rubidium sodium zinc sulfide (RbNaZnS2) (C2/c) / PET-OMAD-S (machine-learned potential) / unit cell volume (Z = 4) 499.6 Å³
intermetallic Ca2Rh2In (C2/c) / r²SCAN / cell volume (Z = 4) 444.2 Å³